Calculated properties

Q: What does r²SCAN give for orthorhombic In1 S4 Sc1 Zn1 in Imma?
A: The rms displacement at 298 K (Zn, a) is 0.104 Å, the rms displacement at 298 K (Zn, b) is 0.101 Å, the rms displacement at 298 K (Zn, c) is 0.102 Å, the rms displacement at 298 K (Sc, a) is 0.090 Å, the rms displacement at 298 K (Sc, b) is 0.100 Å and the rms displacement at 298 K (Sc, c) is 0.098 Å.

Q: What does r²SCAN give for trigonal barium borophosphate (BaBPO5) in P3_121?
A: The rms displacement at 298 K (Ba, c) is 0.081 Å, the rms displacement at 298 K (Ba, perpendicular to c) is 0.087 Å, the rms displacement at 298 K (B, c) is 0.070 Å, the rms displacement at 298 K (B, perpendicular to c) is 0.081 Å, the rms displacement at 298 K (P, c) is 0.068 Å and the rms displacement at 298 K (P, perpendicular to c) is 0.077 Å.

Task: estimate the r²SCAN result for orthorhombic Bi2 Nb1 Rh2 Y1 in Pmn2_1.
Answer: rms displacement at 298 K (Y, a) 0.072 Å, rms displacement at 298 K (Y, b) 0.076 Å, rms displacement at 298 K (Y, c) 0.072 Å, rms displacement at 298 K (Nb, a) 0.071 Å, rms displacement at 298 K (Nb, b) 0.067 Å and rms displacement at 298 K (Nb, c) 0.068 Å

Task: estimate the r²SCAN result for TiAl2 in I41/amd.
Answer: rms displacement at 298 K (Ti, c) 0.062 Å, rms displacement at 298 K (Ti, perpendicular to c) 0.065 Å, rms displacement at 298 K (Al, c) 0.073 Å and rms displacement at 298 K (Al, perpendicular to c) 0.071 Å

Q: What does r2SCAN+U give for Sr2GdMoO6 in P21/c?
A: The rms displacement at 298 K (Mo, a) is 0.059 Å, the rms displacement at 298 K (Mo, b) is 0.057 Å, the rms displacement at 298 K (Mo, c) is 0.060 Å, the rms displacement at 298 K (O, a) is 0.090 Å, the rms displacement at 298 K (O, b) is 0.096 Å and the rms displacement at 298 K (O, c) is 0.094 Å.

Q: What does r2SCAN+rVV10 give for trigonal Sb4 Se7 Sn1 in P-3m1?
A: The rms displacement at 298 K (Sn, c) is 0.165 Å, the rms displacement at 298 K (Sn, perpendicular to c) is 0.106 Å, the rms displacement at 298 K (Sb, c) is 0.178 Å, the rms displacement at 298 K (Sb, perpendicular to c) is 0.116 Å, the rms displacement at 298 K (Se, c) is 0.147 Å and the rms displacement at 298 K (Se, perpendicular to c) is 0.102 Å.

Task: estimate the r²SCAN result for Sr2PdScO6 in P21/c.
Answer: rms displacement at 298 K (Sr, a) 0.087 Å, rms displacement at 298 K (Sr, b) 0.092 Å, rms displacement at 298 K (Sr, c) 0.087 Å, rms displacement at 298 K (Pd, a) 0.052 Å, rms displacement at 298 K (Pd, b) 0.053 Å and rms displacement at 298 K (Pd, c) 0.052 Å

Task: estimate the r2SCAN+rVV10 result for orthorhombic Ba1 Dy2 S4 in Pnma.
Answer: rms displacement at 298 K (Ba, a) 0.093 Å, rms displacement at 298 K (Ba, b) 0.085 Å, rms displacement at 298 K (Ba, c) 0.095 Å, rms displacement at 298 K (Dy, a) 0.089 Å, rms displacement at 298 K (Dy, b) 0.079 Å and rms displacement at 298 K (Dy, c) 0.084 Å

Task: estimate the r²SCAN result for orthorhombic Cu1 S1 Se2 Sr1 Y1 in Cmcm.
Answer: rms displacement at 298 K (Sr, a) 0.090 Å, rms displacement at 298 K (Sr, b) 0.103 Å, rms displacement at 298 K (Sr, c) 0.139 Å, rms displacement at 298 K (Y, a) 0.081 Å, rms displacement at 298 K (Y, b) 0.095 Å and rms displacement at 298 K (Y, c) 0.083 Å